Simulation summary

optB88-vdW predicts that Mg5Ni (P4/mmm, No. 123) has a density of states within about 0.2 eV of the Fermi level of 0.445 states/eV per atom.
OFR2 predicts that YCoAl5 (P4/mmm, No. 123) (+3% uniaxial strain along [100]) has a density of states within about 0.2 eV of the Fermi level of 0.279 states/eV per atom, an energy relative to the unstrained cell of 8.456 meV/atom and a uniaxial stress, positive in tension of 5.638 GPa.
rSCAN gives RuAl5 (P-3m1, No. 164) a density of states within about 0.2 eV of the Fermi level of 0.416 states/eV per atom.
MS-B86bl gives Y3Ni2MnAl3 (P-62m, No. 189) a density of states within about 0.2 eV of the Fermi level of 0.652 states/eV per atom, a spin polarisation near the Fermi level of 17.64 % and a largest spin moment on one atom of 3.026 μB.
HSE predicts that MgRhCu2 (P4/mmm, No. 123) has a density of states within about 0.2 eV of the Fermi level of 0.316 states/eV per atom and a mean Fermi velocity of 6.456 10⁵ m/s.
AM05 gives Hf2Co2Au (P4/mbm, No. 127) a density of states within about 0.2 eV of the Fermi level of 0.967 states/eV per atom.
HSE12+SOC predicts that ordered Mo0.5W0.5Co2Ni (Cmmm, No. 65) (+2.4% biaxial strain in the (010) plane) has a density of states within about 0.2 eV of the Fermi level of 0.330 states/eV per atom.
r²SCAN predicts that Cu3AsS4 (P-43m, No. 215) has a density of states within about 0.2 eV of the Fermi level of 0.269 states/eV per atom.
r²SCAN predicts that Ga2Al2AsSb3 (P3m1) (-2% biaxial strain in the (11-20) plane) has a density of states within about 0.2 eV of the Fermi level of 0.024 states/eV per atom, an energy relative to the unstrained cell of 8.622 meV/atom and a mean in-plane stress, positive in tension of -2.527 GPa.
GGA-PBEsol gives 4H-elemental silver (-1% uniaxial strain along [11-20]) a density of states within about 0.2 eV of the Fermi level of 0.270 states/eV per atom, a mean Fermi velocity of 13.70 10⁵ m/s, an energy relative to the unstrained cell of 0.572 meV/atom and a uniaxial stress, positive in tension of -1.171 GPa.
BEEF-vdW predicts that ZrPd2Al5 (I4/mmm) has a density of states within about 0.2 eV of the Fermi level of 0.202 states/eV per atom.
r²SCAN gives ZrIrNiAl (F-43m, No. 216) a density of states within about 0.2 eV of the Fermi level of 0.621 states/eV per atom and a mean Fermi velocity of 4.178 10⁵ m/s.
HSE gives BaCdPt2In (F222, No. 22) a density of states within about 0.2 eV of the Fermi level of 0.396 states/eV per atom.
r²SCAN gives HfZr2NbN4(11-20) (R3m, No. 160) (7.9 Å film) a density of states within about 0.2 eV of the Fermi level of 0.416 states/eV per atom.
GGA-PBEsol predicts that RaCr2Bi2 (I4/mmm) (at 0.5 GPa) has a density of states within about 0.2 eV of the Fermi level of 0.608 states/eV per atom and a largest spin moment on one atom of 3.446 μB.
GGA-PBEsol gives a thin film exposing the (100) face of CaRuSn (about 9 Å thick (on the ordered crystal's own axes), with Y for the outermost Ca) a density of states within about 0.2 eV of the Fermi level of 0.717 states/eV per atom.
rev-vdW-DF2 gives a freestanding sheet of Nb2Se (P4/nmm, No. 129) (1 layer) a density of states within about 0.2 eV of the Fermi level of 0.695 states/eV per atom.
r²SCAN+SOC predicts that YTiSe (P4/nmm) has a density of states within about 0.2 eV of the Fermi level of 0.401 states/eV per atom, a largest spin moment on one atom of 0.685 μB and a largest orbital moment on one atom, in size of 0.015 μB.
r²SCAN+SOC predicts that HfCuSi2 (P4/nmm, No. 129) (+2.4% biaxial strain in the (001) plane) has a density of states within about 0.2 eV of the Fermi level of 0.400 states/eV per atom, an energy relative to the unstrained cell of 12.69 meV/atom and a mean in-plane stress, positive in tension of 5.441 GPa.
vdW-DF-cx predicts that Ba2CoAl (R3m) (on the lattice of Ba2CoGa) has a density of states within about 0.2 eV of the Fermi level of 0.954 states/eV per atom and a mean Fermi velocity of 2.439 10⁵ m/s.
optB88-vdW gives W2IrRu (P4/mmm, No. 123) a density of states within about 0.2 eV of the Fermi level of 0.782 states/eV per atom and a mean Fermi velocity of 5.525 10⁵ m/s.
rev-vdW-DF2 gives Ti2ZrMoN4 (P-6m2, No. 187) a density of states within about 0.2 eV of the Fermi level of 0.791 states/eV per atom.
LAK predicts that V3Ir (Fm-3m, No. 225) has a density of states within about 0.2 eV of the Fermi level of 0.609 states/eV per atom and a mean Fermi velocity of 2.613 10⁵ m/s.
LDA predicts that ordered In0.5Ga0.5As0.5Sb0.5 (P4/mmm, No. 123) (at 1.5 GPa) has a density of states within about 0.2 eV of the Fermi level of 0.515 states/eV per atom and a mean Fermi velocity of 8.692 10⁵ m/s.